Computed values

compound, symmetry, theory, result
ScPdPt6, P4/mmm, r2SCAN, Vzz at the Sc nucleus -0.91 ×10²¹ V/m²; EFG asymmetry parameter η at the Sc site 0.00; modulus of the scandium nuclear quadrupole coupling e²Qq/h 4.82 MHz; frequency of the uppermost Sc NQR line 1.03 MHz; Vzz at the Pd nucleus -4.62 ×10²¹ V/m²; EFG asymmetry parameter η at the Pd site 0.00
tetragonal GaAu4Ge, "P4/mmm, No. 123", r2SCAN, Im ε_inter at ħω = 0.5 eV 59; Im ε_inter at ħω = 0.75 eV 48; Im ε_inter at ħω = 1 eV 37; Im ε_inter at ħω = 1.25 eV 18; Im ε_inter at ħω = 1.5 eV 11; Im ε_inter at ħω = 2 eV 6.2